Calculated properties

Q: What does DFT (PBE) give for AlZrN2 (P-3m1, no. 164)?
A: The unit cell volume is 42.53 Å³ and the number of atoms in the cell is 4.

Q: What does rev-vdW-DF2 give for ordered In0.5Al0.5Te (P-6m2, no. 187)?
A: The unit cell volume is 270.1 Å³, the number of atoms in the cell is 8 and the volume per atom is 33.76 Å³.

Q: What does r2SCAN meta-GGA give for GaGeO3 (P-31m, no. 162)?
A: The unit cell volume (10 atoms) is 124.3 Å³.

Task: estimate the HSE06 hybrid DFT result for Cr3InMn2Se8 (R-3m, no. 166).
Answer: unit cell volume (hexagonal axes, 42 atoms) 955.5 Å³ and volume per atom 22.75 Å³

Q: What does r2SCAN meta-GGA give for WBaRaO5 (Pnma, no. 62)?
A: The unit cell volume is 505.0 Å³ and the number of atoms in the cell is 32.

Q: What does r2SCAN meta-GGA give for Sc2CdO4 (Fd-3m, no. 227)?
A: The unit cell volume is 728.4 Å³ and the number of atoms in the cell is 56.

Task: estimate the r2SCAN+D3(BJ)-ATM result for alpha-silicon nitride.
Answer: unit cell volume 290.8 Å³ and number of formula units Z 4

Q: What does PBE+D3 give for C14 Fe2Ta?
A: The unit cell volume (Z = 4) is 150.1 Å³.

Q: What does DFT-LDA give for fluorine (F) (I4/m, no. 87)?
A: The unit cell volume is 199.3 Å³ and the number of atoms in the cell is 16.

Task: estimate the r2SCAN meta-GGA result for Fe12LaB6 (R-3m, no. 166).
Answer: unit cell volume (hexagonal axes) 610.5 Å³ and number of atoms in the cell 57

Task: estimate the PET-MAD-S 1.6 (machine-learned potential) result for Ga4Al3N5P2 (Cm).
Answer: unit cell volume 369.9 Å³, number of formula units Z 2 and volume per atom 13.21 Å³

Task: estimate the SCAN result for inverse perovskite SnSr3O.
Answer: unit cell volume 135.7 Å³ and number of atoms in the cell 5

Q: What does DFT (PBEsol) give for Ni6NbTa (Cmmm, no. 65)?
A: The unit cell volume is 190.3 Å³ and the number of formula units Z is 2.

Task: estimate the optB86b-vdW result for NaSbS2 (R-3m).
Answer: unit cell volume (hexagonal axes, 12 atoms) 272.8 Å³ and volume per atom 22.73 Å³

Q: What does DFT (PBEsol) give for wurtzite BeSe (P63mc)?
A: The unit cell volume (4 atoms) is 67.97 Å³ and the volume per atom is 16.99 Å³.

Task: estimate the PET-OMAD-S (machine-learned potential) result for CaAsP2 (C2/m).
Answer: unit cell volume (Z = 4) 324.5 Å³

Task: estimate the PET-OMat-S+D3(BJ) (machine-learned potential) result for Al4In2Se3S3 (Cm, no. 8).
Answer: unit cell volume 595.2 Å³ and number of formula units Z 2

Q: What does DFT-LDA give for gold cyanide (AuCN) (R3m, no. 160) (remark: doubtful: it relaxed to a cell whose proportions differ from the given one's by over 8%)?
A: The unit cell volume (hexagonal axes, Z = 3) is 142.8 Å³.

Q: What does HSE06 hybrid DFT give for Co2STe (P-4m2, no. 115)?
A: The unit cell volume is 69.02 Å³ and the number of formula units Z is 1.

Q: What does BEEF-vdW give for Cd4Sb2S (I4/mmm)?
A: The unit cell volume (Z = 2) is 414.2 Å³.

Q: What does r2SCAN meta-GGA give for PbAgLi (P6_3/mmc, no. 194)?
A: The unit cell volume (Z = 2) is 128.0 Å³.

Q: What does r2SCAN meta-GGA give for La2MgZrO6 (P21/c)?
A: The unit cell volume (Z = 2) is 265.2 Å³.

Q: What does DFT (PBE) give for VHf3Si8 (C222, no. 21)?
A: The unit cell volume (Z = 2) is 370.6 Å³.

Q: What does DFT (PBE) give for Cs4KGdTe4 (I222)?
A: The unit cell volume is 1097 Å³ and the number of atoms in the cell is 20.

Task: estimate the DFT (PBE) result for CsTl4I5 (R-3m).
Answer: unit cell volume (hexagonal axes) 1296 Å³ and number of atoms in the cell 30

Task: estimate the DFT (PBE) result for ordered CdS0.5Se0.5 (P3m1, no. 156).
Answer: unit cell volume 111.7 Å³ and number of atoms in the cell 4

Q: What does r2SCAN meta-GGA give for BeCo3Si4 (Immm, no. 71)?
A: The unit cell volume is 368.6 Å³ and the number of atoms in the cell is 32.

Task: estimate the r2SCAN+rVV10 result for Sr2As (I4/mmm, no. 139).
Answer: unit cell volume (Z = 4) 387.4 Å³

Q: What does DFT (PBEsol) give for Cu4PtAl3 (P2/m, no. 10)?
A: The unit cell volume is 104.2 Å³ and the number of atoms in the cell is 8.

Task: estimate the HSE06 hybrid DFT result for Al4MgSr (P6/mmm, no. 191).
Answer: unit cell volume (6 atoms) 134.3 Å³ and volume per atom 22.39 Å³

Q: What does DFT (PBEsol) give for AuPdPtMg (Pmmm, no. 47)?
A: The unit cell volume (Z = 1) is 61.97 Å³.

Q: What does AM05 give for GeSi7 (Pmm2)?
A: The unit cell volume is 163.4 Å³ and the number of formula units Z is 1.